| compound | symmetry | case | functional | remark | result | expt. |
|---|---|---|---|---|---|---|
| potassium barium vanadium sulfide K4BaV2S8 | Ibam | - | r2SCAN+rVV10 | - | elastic tensor component C44 10.8 GPa; elastic tensor component C55 13.2 GPa; elastic tensor component C66 10.3 GPa | - |
| Mg3Se2S | Cc | S on the Se site (SSe), 4a site (0.38, 0.25, 0.63), most favorable growth conditions for the defect | r2SCAN+rVV10 with HSE06 band edges | - | E_form at the VBM (q = 0) 0.10 eV | - |
| thorium selenide Th2Se3 | R-3m | - | r2SCAN+rVV10 | - | bulk modulus B0 37 GPa | - |
| γ-Y2Si2O7 | - | - | r2SCAN | - | Y a-axis RMS displacement at 298 K 0.079 Å; root mean square displacement (RMSD) of Y along the crystallographic b axis at 298 K 0.063 Å; rms displacement of Y along c at 298 K 0.067 Å; Si a-axis RMS displacement at 298 K 0.062 Å; root mean square displacement (RMSD) of Si along the crystallographic b axis at 298 K 0.063 Å; rms displacement of Si along c at 298 K 0.067 Å | - |
| Li5Sc4NbRh4CdSn5 | I-4 | - | r2SCANh | - | ε∞ 18.21; lowest Γ-point optical vibrational wavenumber 93 cm-1; highest optical phonon frequency for q → 0 including the nonanalytic term 404 cm-1 | - |
| lithium scandium plutonium sulfide Li2ScPuS4 | P2/m | - | r2SCAN | - | calculated energy gap 0.56 eV | - |
| intermetallic TaNb6Bi | Pm-3 | - | r2SCAN | - | unscreened Drude ħω_p 2.48 eV; lowest plasmon energy ħω_pl 20.46 eV; LSPR quality factor −ε′/ε″ (λ = 633 nm) 0.11; solar absorptance αs (opaque) 35 %; visible light transmittance of a 10 nm film 17 %; mean interband ε″ (800–2500 nm) 70 | - |
| Fm-3m Li3Sb(100) on Pnna GeAsSe(001) | - | - | r2SCAN+rVV10 with HSE06 band edges | - | valence band discontinuity ΔEv (positive if higher in Li3Sb) 1.94 eV; conduction band discontinuity ΔEc (positive if higher in Li3Sb) 0.695 eV | - |
| Cu2HgSiTe3Se | Cm | - | r2SCAN | - | mean atomic volume 26.6 Å^3/atom | - |
| calcium magnesium chromium oxide CaMg14CrO16 | Pmmm | - | r2SCAN+U | - | elastic tensor component C44 137 GPa; elastic tensor component C55 130 GPa; elastic tensor component C66 141 GPa | - |
| gold gallium aluminum selenide Au2GaAlSe4 | I-4 | - | HSE06 | - | calculated energy gap 0.73 eV | - |
| lanthanum bismuth rhodium oxide La2BiRhO6 | P21/c | - | r2SCAN | - | mean atomic volume 14.4 Å^3/atom | - |
| intermetallic Ti6Rh5Pt | Immm | - | r2SCAN | - | density of states at the Fermi level 0.91 per eV per atom | - |
| HfMoS3Te | P3m1 | at the lattice parameters of TiMoS3Te | r2SCAN+rVV10 | - | wavenumber of the lowest-lying optical phonon at the Brillouin zone centre (negative if imaginary) 26.99 cm-1 | - |
| film of Cmcm TiSi2(010) on P4/nmm TmOI(001) | - | - | r2SCAN+rVV10 | - | shortest nearest-neighbour distance across the interface 3.13 Å; interface dipole (ID) 0.74 eV | - |
| PtSeS | P21/m | absolute temperature 600 K | r2SCAN+rVV10 | - | median heat-carrier MFP 58 nm; median vg (heat carriers) 2.7 km s⁻¹; τ_median of heat-conducting phonons 17 ps | - |
| SrCaF4 | I41/amd | - | HSE06 | - | calculated energy gap 9.17 eV | - |
| bismuth nickel uranium oxide BiNiUO6 | P-3 | - | HSE06 | - | size of the largest magnetic moment inside any nickel atomic sphere 1.68 μB | - |
| barium calcium iridium oxide Ba7CaIr2O12 | R32 | (01-12)-oriented surface, 2 Ba (out of Ba3Ca) termination above O | r2SCAN | The ionisation energy lies outside the usual range, so it may be wrong | vacuum work function 1.27 eV | - |
| rubidium antimonide RbSb2 | C2/m | - | r2SCAN+rVV10 | - | mean net atomic charge of Rb from Bader analysis 0.76 e; mean net atomic charge of Sb from Bader analysis -0.38 e | - |
| nickel palladium germanide Ni7PdGe8 | P-1 | (20-1)-oriented surface, spin-restricted | r2SCAN | - | surface energy γ 1.34 J m-2 | - |
| CsKTiSeS2 | C2/m | - | r2SCAN+rVV10 | - | electron occupation of the 4p subshell per selenium atom 4.9; occupied Se 4p band center relative to the valence band maximum -0.92 eV; electron occupation of the 3p subshell per sulfur atom 4.8; occupied S 3p band center relative to the valence band maximum -1.71 eV | - |
| Pt(111) on ZrO2(−111) (baddeleyite structure) | - | - | r2SCAN+rVV10 with HSE06 band edges | - | Schottky barrier height for electrons 2.26 eV | - |
| Fr2NbIBr5 | I4mm | - | r2SCAN+rVV10 | - | absolute difference between majority- and minority-spin VBM energies 1.34 eV; opposite-spin conduction band edge above the CBM 0.45 eV | - |
| intermetallic Fe2RuIr9 | P4/mmm | - | r2SCAN | - | density of states at the Fermi level 0.77 per eV per atom | - |
| stannite-type Cu2ZnGeTe4 | - | - | HSE06 | - | ΔEf -0.31 eV per atom | - |
| film of P63/mmc V2AlC(0001) on I4/mcm Nb5Ge3(110) | - | - | r2SCAN+rVV10 | - | work of separation per unit area 4.93 J m-2; shortest nearest-neighbour distance across the interface 2.64 Å; interfacial contact potential 0.95 eV | - |
| scandium phosphide ScP5 | P21/m | - | r2SCAN | - | G-modulus 52.9 GPa; modulus of elasticity 128 GPa; ν 0.21; crystallographic density Dx 2.95 g/cm³; bulk modulus (K) 71.5 GPa; Ranganathan–Ostoja-Starzewski anisotropy index 0.28 | - |
| Na4FePtO6 | C2 | at 600 K | r2SCAN+U | - | 50% thermal conductivity accumulation frequency at 100 nm grain size 83 cm-1; 90% thermal conductivity accumulation frequency at 100 nm grain size 226 cm-1 | - |
| Fe7Ir | P4/mmm | - | r2SCAN | - | density of states at the Fermi level with spin-orbit coupling 0.61 per eV per atom; cohesive energy including spin-orbit coupling 4.92 eV per atom | - |
| bismuth copper selenide BiCuSe2 | Pnma | - | HSE06+D3 | - | ΔEf -0.31 eV per atom | BiCuSe2 (phase not stated): formation enthalpy -105.9 kJ/mol (298 K, EMF) |
| hafnium zirconium sulfide Hf3ZrS8 | P2/m | - | PBEsol | - | mean atomic volume 22.2 Å^3/atom | - |